{"formula": "IrBa3O7", "sg": "P4/mbm", "xc": "DFT (r2SCAN)", "remark": "the magnetic order is undecided", "total spin moment per formula unit [μB]": 1.00}
{"formula": "MnFe2S4", "sg": "Pmn21", "xc": "DFT (r2SCAN)", "net moment [μB/formula unit]": 0.00}
{"formula": "VZrHfSe6", "sg": "P3m1", "xc": "BLYP", "remark": "another spin order may be lower", "magnetic moment per formula unit [μB]": 1.87}
{"formula": "C5N6", "sg": "P3221", "xc": "r2SCAN+rVV10", "total spin moment [μB/formula unit]": 0.00}
{"formula": "NbTi2O6", "sg": "P-3m1", "xc": "PBE+U", "remark": "another spin order may be lower", "M_tot per f.u. [μ_B]": 1.00}
{"formula": "Pt3CuO8", "sg": "R-3m", "xc": "r2SCAN+U+rVV10", "magnetic moment [μB/formula unit]": 0.00}
{"formula": "Pt8Sm3Ge3", "sg": "C2/m", "xc": "DFT (r2SCAN)", "remark": "4f moments left out", "total magnetic moment [μB/formula unit]": 0.00}
{"formula": "Fe4Ni", "sg": "I4/mmm", "xc": "r2SCAN+rVV10", "remark": "another spin order may be lower", "total spin moment [μB per formula unit]": 11.73}
{"formula": "FeMoV2", "sg": "F-43m", "xc": "vdW-DF-cx", "M_tot per f.u. [μ_B]": 0.49}
{"formula": "Nb6C", "sg": "P4/mmm", "xc": "DFT (r2SCAN)", "total magnetic moment per formula unit [μB]": 0.00}
{"formula": "Pd3CeAs2", "sg": "C2/m", "xc": "DFT (r2SCAN)", "magnetic moment per formula unit [μB]": 0.00}
{"formula": "V4O2HF7", "sg": "P1", "xc": "HISS", "remark": "another spin order may be lower", "magnetic moment [μB per formula unit]": 8.00}